Computed values

* Sr4As2N [I4/mmm]: r²SCAN+rVV10 DOS at E_F 0.48 per eV per atom
* BaSrCuO3 [C2/m, no. 12]: r²SCAN+U net spin moment 0.0 μB/atom
* Hf3CuAl3Si2 [P-62m, no. 189]: r2SCAN (remark: metallic, and in good metals electrons carry most of the heat) Pugh ratio (K/G) 1.71, speed of longitudinal sound waves 5.49 km/s, v_t 3.15 km/s, mean sound speed 3.50 km/s, T_Debye 412 K, amorphous limit of the lattice thermal conductivity 1.0 W m⁻¹ K⁻¹
* GaAl2Sb3 [Cc]: r²SCAN+rVV10 with HSE06 band edges p-type limit of E_F − E_V -0.64 eV, n-type doping limit (E_CBM − E_F) 0.15 eV
* Ni13Ga9 [C2/m, no. 12]: r2SCAN real part of the dielectric function at 633 nm -7.4, ε_2 at 633 nm 13
* BaAg6As2 [P4/mmm]: r2SCAN volume per atom 21 Å³/atom
* RhSi/Si (111) metal-semiconductor junction, with segregated Er: r2SCAN γ_int 0.49 J/m^2
* Ti2V5W5 [P3m1, no. 156], Hf at the vanadium position (next to 2 Ti, 3 V and 9 W), 1 of 15 replaced: HSE06 substitution energy E_sub 0.5 eV
* zinc-blende GeC [F-43m]: r²SCAN, Reuss's bound at 300 K bulk modulus (Reuss bound) at 300 K calculated with r²SCAN 183.8 GPa
* Rb2(OH)Br [P21/m, no. 11], Rb vacancy defect, site 2e, (x, y, z) = (0.21, 0.25, 0.38), μ limit with the lowest defect E_form: r²SCAN+rVV10 with HSE06 band edges (remark: further charges may be stable) defect formation energy E^f for a mid-gap Fermi level 1.10 eV
* ErCuIn [P-62m, no. 189]: r2SCAN modulus of elasticity in shear 46.0 GPa, Young's modulus 117 GPa, transverse contraction ratio 0.28, density ρ 9.43 g/cm³, bulk modulus B 87.1 GPa, universal anisotropy index (5G_V/G_R + K_V/K_R − 6) 2.0
* K2RbBiF6 [R3, no. 146], (11-20) biaxial strain, ε_∥ = +3%, ε_⊥ = 0: r2SCAN frequency of the lowest Γ-point optical mode (negative values denote imaginary frequencies) 73.19 cm^-1, ε_∞ (isotropic average) 2.056, directionally averaged long-wavelength refractive index 1.434